Q: What does r2SCAN give for CrMnFeSi [F4̄3m]?
A: The avg. Bader charge (Cr) is 0.68 e, the avg. Bader charge (Mn) is -0.12 e, the avg. Bader charge (Fe) is -0.39 e and the avg. Bader charge (Si) is -0.17 e.

Q: What does r2SCAN give for Sr₂NiGe₂ [C2/m]?
A: The avg. Bader charge (Sr) is 1.31 e, the avg. Bader charge (Ni) is -0.57 e and the avg. Bader charge (Ge) is -1.02 e.

Task: estimate the r2SCAN result for La₅Sc₄Ag₄ [I4/m].
Answer: avg. Bader charge (La) 0.96 e, avg. Bader charge (Sc) 0.92 e and avg. Bader charge (Ag) -2.05 e

Task: estimate the r2SCAN+rVV10 result for Rb2NiPt2Se4 [Fmmm].
Answer: avg. Bader charge (Rb) 0.81 e, avg. Bader charge (Ni) 0.37 e, avg. Bader charge (Pt) -0.11 e and avg. Bader charge (Se) -0.44 e

Task: estimate the r2SCAN+rVV10 result for Na3Tl2InI6 [C2/m].
Answer: avg. Bader charge (Na) 0.87 e, avg. Bader charge (Tl) 0.59 e, avg. Bader charge (In) 0.64 e and avg. Bader charge (I) -0.74 e

Task: estimate the r2SCAN+rVV10 result for Ba₂BiAlS₅ [Cmc2₁].
Answer: avg. Bader charge (Ba) 1.49 e, avg. Bader charge (Bi) 1.35 e, avg. Bader charge (Al) 2.31 e and avg. Bader charge (S) -1.33 e

Task: estimate the r2SCAN result for Sr₅In₂Ge [I4/mcm].
Answer: avg. Bader charge (Sr) 1.21 e, avg. Bader charge (In) -1.72 e and avg. Bader charge (Ge) -2.60 e

Task: estimate the r2SCAN result for Ag2Zn2Al3 [C2/m].
Answer: avg. Bader charge (Ag) -0.52 e, avg. Bader charge (Zn) -0.21 e and avg. Bader charge (Al) 0.49 e

Task: estimate the r2SCAN result for Sr₂NiIrIn₄ [Amm2].
Answer: avg. Bader charge (Sr) 1.34 e, avg. Bader charge (Ni) -0.78 e, avg. Bader charge (Ir) -1.51 e and avg. Bader charge (In) -0.10 e

Task: estimate the r2SCAN+rVV10 result for NaLaUS₄ [Imma].
Answer: avg. Bader charge (Na) 0.87 e, avg. Bader charge (La) 1.93 e, avg. Bader charge (U) 2.14 e and avg. Bader charge (S) -1.23 e

Q: What does r2SCAN give for Y₄ZnSe₂S [P2/m]?
A: The avg. Bader charge (Y) is 1.69 e, the avg. Bader charge (Zn) is -2.02 e, the avg. Bader charge (Se) is -1.55 e and the avg. Bader charge (S) is -1.66 e.

Q: What does r2SCAN give for Nb2Pd8Ga [Immm]?
A: The avg. Bader charge (Nb) is 1.51 e, the avg. Bader charge (Pd) is -0.46 e and the avg. Bader charge (Ga) is 0.64 e.

Q: What does r2SCAN give for TbSnGe [Cmcm]?
A: The avg. Bader charge (Tb) is 1.49 e, the avg. Bader charge (Sn) is -0.50 e and the avg. Bader charge (Ge) is -0.99 e.

Q: What does r2SCAN+rVV10 give for Rb₂MgBrCl₃ [Immm]?
A: The avg. Bader charge (Rb) is 0.87 e, the avg. Bader charge (Mg) is 1.74 e, the avg. Bader charge (Br) is -0.85 e and the avg. Bader charge (Cl) is -0.88 e.

Q: What does r2SCAN give for RbPtGe₂ [Cmcm]?
A: The avg. Bader charge (Rb) is 0.75 e, the avg. Bader charge (Pt) is -1.04 e and the avg. Bader charge (Ge) is 0.15 e.

Task: estimate the r2SCAN result for Ca₃Co₄P₄ [I4̄3m].
Answer: avg. Bader charge (Ca) 1.36 e, avg. Bader charge (Co) -0.03 e and avg. Bader charge (P) -0.99 e